Calculated properties

RbAuBr3 (C2/m); r²SCAN+rVV10; minimum gold–bromine bond distance d_min 2.44 Å; minimum rubidium–bromine bond distance d_min 3.47 Å
ordered Mg0.75Hg0.25Se (Pmn21); r²SCAN+rVV10; minimum magnesium–selenium bond distance d_min 2.56 Å; minimum mercury–selenium bond distance d_min 2.67 Å
Fe3Co4 (R-3m); r2SCAN; minimum iron–cobalt bond distance d_min 2.43 Å; nearest-neighbour spacing d(Co–Co) 2.44 Å; nearest-neighbour spacing d(Fe–Fe) 2.45 Å
PaHBrCl (R3m); r²SCAN+rVV10; minimum protactinium–hydrogen bond distance d_min 2.21 Å; minimum protactinium–chlorine bond distance d_min 2.89 Å; minimum hydrogen–bromine bond distance d_min 3.00 Å
CaY2Al (P4/mmm); r2SCAN; minimum yttrium–aluminum bond distance d_min 3.12 Å; nearest-neighbour spacing d(Ca–Ca) 3.54 Å
C8H6ClNO3 (P43); r²SCAN+rVV10; minimum hydrogen–oxygen bond distance d_min 0.98 Å; minimum carbon–hydrogen bond distance d_min 1.08 Å; minimum carbon–nitrogen bond distance d_min 1.15 Å; minimum carbon–oxygen bond distance d_min 1.21 Å; nearest-neighbour spacing d(C–C) 1.33 Å; minimum carbon–chlorine bond distance d_min 1.81 Å
La2TiP2N6 (R-3m); r2SCAN; minimum phosphorus–nitrogen bond distance d_min 1.61 Å; minimum titanium–nitrogen bond distance d_min 2.04 Å; minimum lanthanum–nitrogen bond distance d_min 2.79 Å
K4Cu2SbAs (Amm2); r²SCAN+rVV10; minimum copper–arsenic bond distance d_min 2.31 Å; minimum copper–antimony bond distance d_min 2.50 Å; nearest-neighbour spacing d(K–K) 3.29 Å; minimum potassium–arsenic bond distance d_min 3.43 Å
Y2RhAl (P21/m); r2SCAN; minimum rhodium–aluminum bond distance d_min 2.57 Å; minimum yttrium–rhodium bond distance d_min 2.82 Å
Rb2ReClF5 (I4mm); r2SCAN; minimum rhenium–fluorine bond distance d_min 1.95 Å; minimum rhenium–chlorine bond distance d_min 2.35 Å; minimum rubidium–fluorine bond distance d_min 3.12 Å
Ba2SrTeO6 (R-3); r2SCAN; minimum tellurium–oxygen bond distance d_min 1.93 Å; minimum strontium–oxygen bond distance d_min 2.41 Å; minimum barium–oxygen bond distance d_min 2.78 Å
BaAu3Al2 (Cmcm); r2SCAN; minimum gold–aluminum bond distance d_min 2.55 Å; minimum barium–gold bond distance d_min 3.42 Å
PdCrTe4 (P2/m); r²SCAN+rVV10; minimum palladium–tellurium bond distance d_min 2.68 Å; minimum chromium–tellurium bond distance d_min 2.69 Å
CaNbPd6 (P4/mmm); r2SCAN; minimum niobium–palladium bond distance d_min 2.74 Å; nearest-neighbour spacing d(Pd–Pd) 2.74 Å; minimum calcium–palladium bond distance d_min 2.83 Å
Rh13Al2 (P-1); r2SCAN; minimum rhodium–aluminum bond distance d_min 2.63 Å; nearest-neighbour spacing d(Rh–Rh) 2.64 Å
PtGeBi (P213); r2SCAN; minimum platinum–germanium bond distance d_min 2.51 Å; minimum germanium–bismuth bond distance d_min 2.81 Å
Ga4Al2Bi (C2/m); r2SCAN; nearest-neighbour spacing d(Al–Al) 2.65 Å; nearest-neighbour spacing d(Ga–Ga) 2.68 Å; minimum gallium–bismuth bond distance d_min 3.15 Å
NbRhP2 (Pnma); r2SCAN; minimum rhodium–phosphorus bond distance d_min 2.32 Å; minimum niobium–phosphorus bond distance d_min 2.53 Å
C20H23N3O6S2 (P1); r²SCAN+rVV10; minimum carbon–sulfur bond distance d_min 1.74 Å
Hf3Ni4Ge4 (Immm); r2SCAN; minimum nickel–germanium bond distance d_min 2.36 Å; minimum hafnium–germanium bond distance d_min 2.73 Å; minimum hafnium–nickel bond distance d_min 2.81 Å
Lu2Sc3S6 (C2/m); r2SCAN; minimum scandium–sulfur bond distance d_min 2.58 Å; minimum lutetium–sulfur bond distance d_min 2.64 Å
La5Sc4Ga4 (I4/m); r2SCAN; minimum scandium–gallium bond distance d_min 2.88 Å; minimum lanthanum–gallium bond distance d_min 3.30 Å
Y2Pt3Ga5 (Cmc21); r2SCAN; minimum platinum–gallium bond distance d_min 2.53 Å; minimum yttrium–platinum bond distance d_min 2.85 Å; minimum yttrium–gallium bond distance d_min 2.98 Å
RbAgYCl5 (C2/c); r²SCAN+rVV10; minimum silver–chlorine bond distance d_min 2.57 Å; minimum yttrium–chlorine bond distance d_min 2.61 Å; minimum rubidium–chlorine bond distance d_min 3.21 Å